First-principles data

When the (201) surface of rutile GeO2 in P42/mnm is calculated with r²SCAN, the valence band maximum below the vacuum level is 7.6 eV. We ran r²SCAN on Cu₃VSeS₃(022̄1) in No. 160 (top layer V, then 2 S, from the bulk band edges) and found that its valence band maximum below the vacuum level is 4.4 eV. We ran r²SCAN on h-WO₃(101̄0) in No. 191 (top layer a half-occupied layer of WO, then 2 O, from the bulk band edges) and found that its valence band maximum below the vacuum level is 8.3 eV. When TlPbI₃(010) in No. 63 (top layer a half-occupied layer of Tl, then 2 I, from the bulk band edges) is calculated with HSE06, the valence band maximum below the vacuum level is 5.8 eV. We ran HSE06 on K₂SnBr₆(101) in No. 128 (top layer Br, then KBr, from the bulk band edges) and found that its valence band maximum below the vacuum level is 7.2 eV. When the (01-12) surface of InF3 in R-3c (ending in half a plane of F over F and In, from the bulk band edges) is calculated with r²SCAN, the valence band maximum below the vacuum level is 11.4 eV. We ran r2SCAN+U on a (101̄) slab of groatite (NaCaMn₂(HPO₄)₂(PO₄)) (top layer O (out of MnPO₂), then O, MnPO (out of MnPO₂) and O, from the bulk band edges) and found that its valence band maximum below the vacuum level is 6.3 eV. We ran HSE06 on a (100) film of CuAsSe2 (about 8 Å thick (on the ordered crystal's own axes), with Sb for the outermost As) and found that its valence band maximum below the vacuum level is 5.0 eV. When BaBi₂B₄O₁₀(102̄) in No. 14 (top layer O, then B, from the bulk band edges) is calculated with r²SCAN, the valence band maximum below the vacuum level is 5.7 eV. We ran GGA-PBEsol on SrIrCoO₆(112̄0) in No. 149 (film thickness 5.1 Å) and found that its valence band maximum below the vacuum level is 5.8 eV. We ran r2SCAN+D3(BJ)-ATM on CdSnAsSb(010) in No. 9 (film thickness 4.5 Å) and found that its valence band maximum below the vacuum level is 5.2 eV. When the (110) surface of Zn2SnGeAs4 in I-4 (ending in As over ZnGe, from the bulk band edges) is calculated with HSE06, the valence band maximum below the vacuum level is 5.3 eV. We ran HSE06 on CaSeO₄(010) in No. 64 (top layer O, then CaSeO₂, from the bulk band edges) and found that its valence band maximum below the vacuum level is 9.2 eV. When Sm₂OS₂(102̄) in No. 14 (top layer S, then Sm, from the bulk band edges) is calculated with r²SCAN (remark: 4f levels left out), the valence band maximum below the vacuum level is 5.7 eV. We ran r2SCAN+rVV10 on Sn₂Te₅(100) in No. 12 (top layer SnTe, then Te, from the bulk band edges) and found that its valence band maximum below the vacuum level is 4.5 eV. We ran r²SCAN on the (0001) surface of Ba8CoNb6O24 in P-3m1 and found that its valence band maximum below the vacuum level is 3.6 eV. When Sn₂WO₅(010) in No. 14 (top layer O, then Sn, from the bulk band edges) is calculated with r2SCAN+rVV10, the valence band maximum below the vacuum level is 6.2 eV. When LaAg(SeO₄)₂(010) in No. 2 (top layer O, then O and AgO, from the bulk band edges) is calculated with r²SCAN, the valence band maximum below the vacuum level is 7.0 eV. We ran HSE06 on the (110) surface of InGeI3 in Cmcm (12.4 Å film) and found that its valence band maximum below the vacuum level is 6.0 eV. We ran N12-SX on Ba₂NiB₂O₆(100) in No. 12 (film thickness 12.3 Å) and found that its valence band maximum below the vacuum level is 4.6 eV. We ran rMS-RPBEl on BaCaSi(010) in No. 62 (film thickness 10.0 Å) and found that its valence band maximum below the vacuum level is 2.4 eV. We ran N12 on the (110) surface of LiZrRhSn in F-43m (4.5 Å film) and found that its valence band maximum below the vacuum level is 2.8 eV.